Computed values

hexagonal Mg3BN3 by derived from diffusion Monte Carlo on cohesion (with LDA's fixed nodes) and from the RPA on formation and cohesion (on r2SCAN's orbitals) → RPA underestimate of E_coh 0.19 eV per atom
SrP (space group P-62m, no. 189) by derived from diffusion Monte Carlo on cohesion (with LDA's fixed nodes) and from the RPA on formation and cohesion (on r2SCAN's orbitals) → RPA underestimate of E_coh 0.03 eV per atom
BaAlBO4 (space group Cm, no. 8) by derived from diffusion Monte Carlo on cohesion (with LDA's fixed nodes) and from the RPA on formation and cohesion (on r2SCAN's orbitals) → RPA underestimate of E_coh 0.24 eV per atom